First-principles data

PBE+U predicts that Eu2 Pd1 Si3 [P6/mmm, no. 191] has a magnetic moment of 0.00 μB/formula unit.
r2SCAN predicts that bismuth scandium oxide [R3c, no. 161] has a magnetic moment of 0.00 μB/formula unit.
r²SCAN+U predicts that Cu2 F8 Na1 Sc1 [I422, no. 97] has a net magnetic moment of 0.00 μB per formula unit.
r2SCAN gives Ba4 La1 O5 [R$\bar{3}$m, no. 166] a net magnetic moment of 0.00 μB per formula unit.
PBEsol predicts that B1 Pr1 Pt4 [P6/mmm, no. 191] (remark: 4f moments left out) has a magnetic moment of 0.00 μB/formula unit.
r2SCAN predicts that La36W5AsO72 [P-1] (remark: the magnetic order is undecided) has a magnetic moment per formula unit of 1.00 μB.
r2SCAN predicts that N2 O2 Si5 [P2$_1$, no. 4] has a net magnetic moment of 0.00 μB per formula unit.
r2SCAN gives As1 Pd1 Zr1 [Pmmn, no. 59] a magnetic moment of 0.00 μB/formula unit.
PBEsol gives F6 Hf1 Mn1 [Fm$\bar{3}$m, no. 225] (remark: other calculations of this phase find no net moment) a net moment per formula unit of 5.00 μB.
r²SCAN+rVV10 gives I4 O1 U1 [I4/m, no. 87] a magnetic moment of 0.00 μB per formula unit.
GAM predicts that F6 Mo1 Pb1 [R$\bar{3}$, no. 148] has a total magnetic moment of 2.0 μB per formula unit.
PBE gives Ni1 Pt1 [R$\bar{3}$m, no. 166] a magnetic moment of 0.96 μB/formula unit.